crystal; symmetry; functional; result
Ba2CrRuO6; R-3m; r²SCAN; "conventional cell volume (hexagonal axes) 793.8 Å³; number of atoms in the cell 60"
Ti3Mo; I4/mmm; PET-MAD-S 1.6 (machine-learned potential); "unit cell volume 132.3 Å³; number of atoms in the cell 8; volume per atom 16.53 Å³"
Hf2Si; I4/mcm; GGA-PBEsol; "cell volume 218.0 Å³; number of atoms in the cell 12"
Zr2CoPtCu2Al2; P-4m2; HISS; "cell volume V 120.1 Å³; number of formula units Z 1"
Hg3As2Cl2; P-1; r2SCAN+D3(BJ)-ATM+SOC; "volume of the unit cell 201.5 Å³; number of atoms in the cell 7"
Tl2SnSb3O12; P312; r2SCAN+rVV10; "volume of the unit cell 237.6 Å³; number of formula units Z 1"
Pb3ZrHf2O9; Pm; LDA; "cell volume 208.1 Å³; number of formula units Z 1"
HfSi2; Fm-3m; MACE-MPA-0 (machine-learned potential); cell volume V (12 atoms) 243.1 Å³